ordered Cd₀.₇₅Zn₀.₂₅Te (space group I4̄2m), interstitial H atom by HSE06 -> transition level above valence band (+1/-1) 1.18 eV, transition level below conduction band (+1/-1) 0.53 eV
BiAgSCl₂ (space group Cmcm), Ag-on-Bi antisite by r2SCAN with HSE06 band edges (remark: further charges may be stable) -> transition level above valence band (0/-1) 0.01 eV, transition level below conduction band (0/-1) 1.95 eV, transition level above valence band (-1/-2) 0.03 eV, transition level below conduction band (-1/-2) 1.93 eV
ZrSr₂O₄ (space group Pbam), Zr self-interstitial by r2SCAN with HSE06 band edges (remark: further charges may be stable) -> transition level above valence band (+3/+2) 3.06 eV, transition level below conduction band (+3/+2) 2.05 eV, transition level above valence band (+2/+1) 3.89 eV, transition level below conduction band (+2/+1) 1.22 eV
columbite-type Nb₂MgO₆, N dopant on an O site, Wyckoff position 8d at (0.24, 0.38, 0.42) by HSE06 (remark: further charges may be stable) -> transition level above valence band (+3/+1) 1.83 eV, transition level below conduction band (+3/+1) 3.48 eV, transition level above valence band (+1/0) 2.01 eV, transition level below conduction band (+1/0) 3.30 eV, transition level above valence band (0/-1) 2.08 eV, transition level below conduction band (0/-1) 3.23 eV
Al₂Ca₄Si₂O₁₁ (space group C2), Ti dopant on an Al site by DD-RSH-CAM -> transition level above valence band (+1/0) 4.47 eV, transition level below conduction band (+1/0) 3.91 eV, transition level above valence band (0/-1) 6.86 eV, transition level below conduction band (0/-1) 1.52 eV, transition level above valence band (-1/-3) 7.80 eV, transition level below conduction band (-1/-3) 0.58 eV
CdSbS₂Cl (space group Pnma), Sn dopant on a Sb site by HSE06 -> transition level above valence band (+1/-1) 0.90 eV, transition level below conduction band (+1/-1) 1.51 eV
ordered Al₂CSe₀.₅S₀.₅ (space group I4̄), Co dopant on an Al site by r2SCAN with HSE06 band edges -> transition level above valence band (+2/+1) 0.22 eV, transition level below conduction band (+2/+1) 2.06 eV, transition level above valence band (+1/0) 0.66 eV, transition level below conduction band (+1/0) 1.63 eV, transition level above valence band (0/-1) 1.63 eV, transition level below conduction band (0/-1) 0.66 eV
Mg₆SeS₅ (space group C2/m), Cl dopant on a S site, at (x, y, z) = (0, 0.33, 0), Wyckoff 4g by HSE06 -> transition level above valence band (+1/0) 3.52 eV, transition level below conduction band (+1/0) 0.02 eV
α-Al2O3 (space group R-3c), Zn on Al's site next to interstitial Cu by PBE0 (remark: Zn_Al–Cu_i(+2) can rearrange into a lower defect; Zn_Al–Cu_i can rearrange into a lower defect) -> transition level above valence band (+2/+1) 1.56 eV
RbIO₄ (space group I4₁/a), F dopant on an O site by DD-RSH-CAM -> transition level above valence band (+1/-1) 4.61 eV, transition level below conduction band (+1/-1) 3.16 eV
ordered Hf₀.₅Zr₀.₅O₂ (space group Pc), Zr-site vacancy complexed with a F dopant on an O site, ordered alloy by r2SCAN (remark: F_O–v_Zr(+1) can rearrange into a lower defect; the host may rearrange around F_O–v_Zr(+1); the host may rearrange around F_O–v_Zr(0); F_O–v_Zr can rearrange into a lower defect) -> transition level above valence band (+1/0) 0.29 eV
LiN₃ (space group C2/m), interstitial H atom by r2SCAN with HSE06 band edges -> transition level above valence band (+1/0) 2.08 eV, transition level below conduction band (+1/0) 2.93 eV, transition level above valence band (0/-1) 3.03 eV, transition level below conduction band (0/-1) 1.99 eV
BiB2O4F (space group P32), F on O's site, site 3a at 0.15 0.59 0.31 by HSE06 (remark: further charges may be stable) -> transition level above valence band (+1/-1) 4.22 eV, transition level below conduction band (+1/-1) 1.73 eV
cotunnite-type CaH₂ (space group Pnma), Gd dopant on a Ca site by r2SCAN with HSE06 band edges (remark: further charges may be stable; 4f levels left out) -> transition level above valence band (+1/0) 3.78 eV
RbIn5S8 (space group C2/m), In vacancy, site 4i at 0.15 0 0.42 by HSE06 (remark: further charges may be stable) -> transition level above valence band (+3/+1) 0.92 eV, transition level below conduction band (+3/+1) 1.42 eV, transition level above valence band (+1/-3) 1.51 eV, transition level below conduction band (+1/-3) 0.82 eV
GaO (space group P41212), F on O's site by HSE06 (remark: further charges may be stable) -> transition level above valence band (+1/-1) 3.16 eV, transition level below conduction band (+1/-1) 1.70 eV